formula & space group & theory & remark & formation energy from the elements [eV/atom] & lab value \\
\hline
MgZnSi2O6 & R3 & r2SCAN & - & -2.67 & - \\
Y2ZnGeO6 & C2 & r2SCAN & - & -2.85 & - \\
HfZr2NbN4 & Pmm2 & PET-OMat-S (machine-learned potential) & - & -1.59 & - \\
Sc4ZrZn5 & P4/mmm & rev-vdW-DF2 & doubtful: it includes the strain energy of another functional's geometry & -0.37 & - \\
MgHg2ZnSe4 & R3m & PBEsol & - & -0.54 & - \\
Ba10N5ClF4 & R-3m & r2SCAN & - & -1.89 & - \\
NiRhZnGa & F-43m & r2SCAN & - & -0.48 & - \\
Sr2(CO3)(OH)2 & Cmcm & HSE06+D3 & - & -2.15 & - \\
Ba16InAl31O64 & P1 & r2SCAN & - & -3.28 & - \\
ZnSnGePAs & P1 & HSE06 & - & -0.07 & - \\
SO3 & Ama2 & r2SCAN+rVV10 & - & -1.13 & SO3 (beta, P21/c): formation enthalpy = -454.51 kJ/mol, or -1.1777 eV/atom \\
Ca3MgSe4 & P4/mmm & r2SCAN+rVV10 & - & -2.09 & - \\
Ag8SnSe6 & Pmn21 & LDA & it relaxed far from the starting structure & -0.08 & formation enthalpy = -320.4 kJ/mol (298 K, EMF) \\
InGaPAs & P2221 & vdW-DF3-opt2 & - & -0.24 & - \\
AlV4Mo5 & P4/mmm & PET-OMAD-S (machine-learned potential) & - & -0.09 & - \\
Pd6Ag5Zn & P4/mmm & r2SCAN & - & -0.16 & - \\
PdPt2Al2 & P4/mbm & r2SCAN & - & -0.91 & - \\
LiAgSO4 & I-4 & LDA & doubtful: it includes the strain energy of another functional's geometry & -1.64 & - \\
NiAgIn2 & Imm2 & LDA & doubtful: it includes the strain energy of another functional's geometry & -0.06 & - \\
Sc2InGa2N5 & I4mm & r2SCAN & - & -0.84 & - \\
LiPuNb2N4 & P2/m & r2SCAN & - & -1.30 & - \\
ScAlCO & P63mc & PBEsol & - & -1.78 & - \\
HfTiIr2As2 & Pm & r2SCAN & - & -0.97 & - \\
Tl3Nd2AcTe6 & C2/m & r2SCAN+rVV10 & - & -1.27 & - \\
WCl4 & C2/m & r2SCAN+D3 & - & -1.09 & formation enthalpy = -443 kJ/mol (298 K) \\
Rb2KAu3Bi2 & R-3m & HSE06 & doubtful: it includes the strain energy of another functional's geometry & -0.39 & - \\
Sn6SiS4O4 & F-43m & rVV10 & - & -1.07 & - \\
TiVSi2 & Immm & rev-vdW-DF2 & - & -0.38 & - \\
Ca3AgZn2 & P4/mmm & r2SCAN & - & -0.24 & - \\
RhInBi & F-43m & r2SCAN & - & -0.27 & - \\
InPOS3 & P1 & MACE-MPA-0 (machine-learned potential) & - & -0.76 & - \\
La16Al13 & P-62m & r2SCAN & - & -0.42 & - \\